First-principles data

formula  symmetry  case  method  remark  result
PdCrF6  P-1  -  r2SCAN+U  -  gap slope with pressure 2.8 meV/GPa; calculated gap slope with log volume -0.14 eV; calculated least direct gap slope with log volume -0.41 eV; log moment slope with log volume 0.02; hydrostatic bulk modulus 47.7 GPa
Bi1 Cl4 K1  C2/c  -  r2SCAN+rVV10  -  mean electron mass 9.40 electron masses
ZnAg3  Pmmm  on the lattice of MgAg3  r²SCAN  -  electron-phonon coupling constant λ 0.417; electrons' mean free path at 300 K 15.07 nm
Ca1 Nb2 O6  P$\bar{3}$1m  -  r²SCAN  -  hole mass (in the ab plane) 3.5 m_e; hole mass (along c) 3.5 m_e
Hf5Zr3  Pmm2  -  r²SCAN  -  states at the Fermi level per eV per atom of its element (Hf 5d) 0.55; states at the Fermi level per eV per atom of its element (Zr 4d) 0.69
C8H6MoO3  P21/c  -  r2SCAN+rVV10  -  mean Bader charge (Mo) 1.42 e; mean Bader charge (H) 0.07 e; mean Bader charge (C) 0.23 e; mean Bader charge (O) -1.21 e
Fe1 Ni1 Pd1 Pt1  R3m  (11$\bar{2}$0) facet, 8.0 Å thick layer  r²SCAN  -  density of states within about 0.2 eV of the Fermi level 0.771 states/eV per atom; spin polarisation near the Fermi level -65.12 %; largest spin moment on one atom 3.348 μB
dhcp Pd  P63/mmc  -1.6% uniaxial strain along [11-20]  MACE-MPA-0 (machine-learned potential)  -  lowest optical phonon at the zone centre (negative if imaginary) 52.59 cm⁻¹
C$_6$H$_9$N$_3$O$_2$  P2$_1$  -  r2SCAN+rVV10 shifted to the HSE06 gap  -  refractive index at long wavelengths 1.68; electronic permittivity 2.81; refractive index at 589 nm 1.70; birefringence at long wavelengths 0.181; birefringence at 589 nm 0.194; Abbe number 42
C1 Ga1 Nb2  R$\bar{3}$m  -  HSE  -  calculated band gap 0.00 eV
C2 Cs2 O6 Rb1  C2/m  -  HSE  -  sizes of the largest moments within atomic spheres (O) 0.12 μB
chalcopyrite ZnSnP2  I-42d  at 1 GPa  r²SCAN  -  volume 22.3 Å³ per atom
Ca2 Hf1 O6 Sn1  P2$_1$/c  holes  HSE06 + SOC  -  highest power factor over relaxation time (300 K) 23 ×10¹⁰ W/(m K² s); highest power factor over relaxation time (600 K) 28 ×10¹⁰ W/(m K² s); highest power factor over relaxation time (900 K) 28 ×10¹⁰ W/(m K² s)
Au2 La1 Pt1  C2/c  -  r²SCAN  -  nearest neighbours (Au–Au) 2.72 Å; nearest neighbours (Pt–Pt) 2.74 Å; nearest neighbours (La–Pt) 3.10 Å
As4 Cd1 Mg1 Si2  I$\bar{4}$  B$_\text{Si}$ defect  r2SCAN, against HSE06's band edges  -  defect's donor level, below the conduction-band bottom 1.75 eV; defect's deepest level, from the nearer band edge 0.22 eV; defect's acceptor level, above the valence-band top 0.22 eV; defect's classical barrier to capture 4.00 eV; peak energy of the acceptor's emission 1.52 eV
Cu1 Ir4 La2 P3  P$\bar{4}$m2  As$_\text{P}$ defect (5-fold site), on 1 of 9 sublattice sites  r2SCAN+SOC  doubtful: it includes the strain energy of another functional's geometry  substitution energy 0.57 eV
Ni  Fm-3m  at 600 K  r²SCAN  -  cubic forces at classical thermal displacements percent of harmonic 23; four phonon percent of heat carrying phonons scattering 29; tunnelling percent of conductivity 1
La2 O2 Te1  I4/mmm  V$_\text{La}$ defect  HSE  -  transition level above valence band (0/-1) 0.02 eV; transition level below conduction band (0/-1) 2.76 eV; transition level above valence band (-1/-2) 0.07 eV; transition level below conduction band (-1/-2) 2.71 eV; transition level above valence band (-2/-3) 0.15 eV; transition level below conduction band (-2/-3) 2.63 eV
MgNbIr2  P4/mmm  -  r²SCAN  -  energy of formation -0.55 eV per atom
MgHg4Se5  I-4m2  -  r2SCAN+rVV10  -  bulk modulus 50 GPa
Bi1 Mg2 Rh1  P4/mmm  -  r²SCAN  -  colour CIELAB (L*) 85; colour CIELAB (a*) 3; colour CIELAB (b*) 5; colour CIELAB (C*) 5
La1 S3 U1  Pnma  -  r²SCAN  -  states at Fermi level with spin-orbit coupling 0.13 per eV per atom
WMo3N4  Cmc21  -  r²SCAN  -  volume 10.1 Å³ per atom
Mn1 O6 Sn1 Zn2  P1  -  r2SCAN+U+rVV10  -  density 6.14 g/cm³; energy above competing phases 46 meV/atom